First-principles data

## NaPtAs (P2$_1$3, cubic)
HSE06, intrinsic part, bands filled at 300 K results
spin Hall conductivity (HSE06): 360 ħ/e S/cm
HSE06 intrinsic SHC for a spin current polarized along its flow direction: 89 ħ/e S/cm